{"compound": "Ca12CoMn3Zr16O48", "space_group": "P1", "method": "r2SCAN", "remark": "the magnetic order is undecided", "net magnetization [μ_B/atom]": 0.10}
{"compound": "Sc3Zr4Ti", "space_group": "Pmm2", "method": "r2SCAN", "net magnetization [μ_B/atom]": 0.00}
{"compound": "Ba5In6", "space_group": "P-6m2", "method": "r2SCAN", "net magnetization [μ_B/atom]": 0.08}
{"compound": "Zn₃Hg₃Se₄S₂", "space_group": "I4̄2d", "method": "r2SCAN+rVV10", "net magnetization [μ_B/atom]": 0.00}